{"formula": "TiGe7O16", "sg": "P2/m", "xc": "DFT-HSE06", "HSE06 lattice thermal conductivity in the a direction at 300 K from the phonon BTE [W m-1 K-1]": 20.19, "lattice contribution to the thermal conductivity along b at 300 K (Boltzmann transport, HSE06 hybrid functional) [W m-1 K-1]": 40.81, "lattice thermal conductivity along the c axis at 300 K (BTE, HSE06) [W m-1 K-1]": 23.38, "κ-weighted median phonon MFP (HSE06, BTE, 300 K) [nm]": 53.2, "mean phonon thermal conductivity κph at 300 K for isotopically pure material (Boltzmann transport, HSE06) [W m-1 K-1]": 29.13, "fraction of the scattering of heat-carrying phonons arising from four-phonon (4ph) processes in an HSE06 Boltzmann transport calculation at 300 K [%]": 4.1}
{"formula": "sulvanite-type copper tantalum sulfide", "xc": "DFT-HSE06", "HSE06 lattice thermal conductivity in the a direction at 300 K from the phonon BTE [W m-1 K-1]": 4.75, "lattice contribution to the thermal conductivity along b at 300 K (Boltzmann transport, HSE06 hybrid functional) [W m-1 K-1]": 4.75, "lattice thermal conductivity along the c axis at 300 K (BTE, HSE06) [W m-1 K-1]": 4.75, "κ-weighted median phonon MFP (HSE06, BTE, 300 K) [nm]": 129.4, "mean phonon thermal conductivity κph at 300 K for isotopically pure material (Boltzmann transport, HSE06) [W m-1 K-1]": 4.78, "fraction of the scattering of heat-carrying phonons arising from four-phonon (4ph) processes in an HSE06 Boltzmann transport calculation at 300 K [%]": 14.2}
{"formula": "double perovskite Sm2CoMnO6", "xc": "DFT-HSE06", "remark": "without scattering by spins", "HSE06 lattice thermal conductivity in the a direction at 300 K from the phonon BTE [W m-1 K-1]": 5.81, "lattice contribution to the thermal conductivity along b at 300 K (Boltzmann transport, HSE06 hybrid functional) [W m-1 K-1]": 5.27, "lattice thermal conductivity along the c axis at 300 K (BTE, HSE06) [W m-1 K-1]": 6.29, "mean phonon thermal conductivity κph at 300 K for isotopically pure material (Boltzmann transport, HSE06) [W m-1 K-1]": 6.05, "largest principal value of the lattice thermal conductivity tensor at 300 K (HSE06, phonon BTE) [W m-1 K-1]": 6.94}